1. Gd3Mg3CuGa2 (P-62m): r2SCAN energy above hull 0.0 meV/atom, cohesive energy 3.40 eV/atom, states at Fermi level 0.40 per eV per atom, unenhanced Sommerfeld coefficient 8.55 mJ/(mol K²), density 6.12 g/cm³
2. NiP3 (Im-3): r2SCAN energy above hull 0.0 meV/atom, cohesive energy 4.04 eV/atom, states at Fermi level 0.48 per eV per atom, unenhanced Sommerfeld coefficient 4.52 mJ/(mol K²), density 4.25 g/cm³ [experimental value: density 4.212 g/cm³ (x-ray)]
3. parakeldyshite (ZrNa2Si2O7): r2SCAN vibrational entropy (50 K) 13 J/(mol K), vibrational entropy (100 K) 54 J/(mol K), vibrational entropy (200 K) 144 J/(mol K), vibrational entropy (298 K) 221 J/(mol K), vibrational entropy (600 K) 389 J/(mol K), vibrational entropy (1000 K) 532 J/(mol K)
4. Ti3S3Se2Te (R3, No. 146), under an applied pressure of 0.5 GPa: PBEsol+DMFT electronic heat capacity coefficient γ 6.012 mJ/(mol K²)